Computed values

Cu2LaSi2 in #139 by r2SCAN meta-GGA => interband ε2 (0.5 eV) 13, interband ε2 (0.75 eV) 18, interband ε2 (1 eV) 15, interband ε2 (1.25 eV) 19, interband ε2 (1.5 eV) 19, interband ε2 (2 eV) 16
CuLa5 in #123 by r2SCAN meta-GGA => interband ε2 (3 eV) 8.8, interband ε2 (5 eV) 3.9
NbTiHf2N in #123 by r2SCAN meta-GGA => interband ε2 (3 eV) 16, interband ε2 (5 eV) 7.8
ZnCa4 in #139 by r2SCAN meta-GGA => interband ε2 (0.5 eV) 49, interband ε2 (0.75 eV) 31, interband ε2 (1 eV) 15, interband ε2 (1.25 eV) 13, interband ε2 (1.5 eV) 9.6, interband ε2 (2 eV) 4.0
NiCa in #166 by r²SCAN+rVV10 => interband ε2 (3 eV) 9.3, interband ε2 (5 eV) 2.6
ZnPd4Y2Si3 in #115 by r2SCAN meta-GGA => interband ε2 (0.5 eV) 89, interband ε2 (0.75 eV) 48, interband ε2 (1 eV) 26, interband ε2 (1.25 eV) 19, interband ε2 (1.5 eV) 15, interband ε2 (2 eV) 9.3
Cu2TbGe2 in #139 by r2SCAN meta-GGA => interband ε2 (3 eV) 13, interband ε2 (5 eV) 10
Rh3ZrSc2Si3 in #38 by r2SCAN meta-GGA => interband ε2 (3 eV) 18, interband ε2 (5 eV) 8.9